Calculated properties

Compound & Symmetry & Method & Result \\
\hline
gadolinium aluminum carbide GdAl$_3$C$_3$ & P6$_3$/mmc & r2SCAN meta-GGA & interband threshold energy E$_{ib}$ 0.85 eV; fraction of incident sunlight absorbed by an opaque specimen 69 %; luminous transmittance of a 10 nm thick film 49 %; hyperbolic window width 0.00 eV; average interband ε₂ between 800 and 2500 nm 2.3 \\
barium tin phosphide BaSn$_2$P$_2$ & R$\bar{3}$m & r2SCAN+rVV10 & interband threshold energy E$_{ib}$ 0.32 eV; fraction of incident sunlight absorbed by an opaque specimen 54 %; luminous transmittance of a 10 nm thick film 22 %; hyperbolic window width 0.00 eV; average interband ε₂ between 800 and 2500 nm 6.8 \\
HfTeS & P3m1 & r2SCAN+rVV10 & interband threshold energy E$_{ib}$ 0.78 eV; localized surface plasmon resonance quality factor −ε$_1$/ε$_2$ at 633 nm 0.13; fraction of incident sunlight absorbed by an opaque specimen 59 %; hyperbolic window width 0.00 eV; average interband ε₂ between 800 and 2500 nm 5.6 \\
NaGaGeTe$_3$ & Cmcm & r2SCAN+rVV10 & interband threshold energy E$_{ib}$ 0.54 eV; fraction of incident sunlight absorbed by an opaque specimen 60 %; luminous transmittance of a 10 nm thick film 27 %; hyperbolic window width 0.00 eV; average interband ε₂ between 800 and 2500 nm 2.5 \\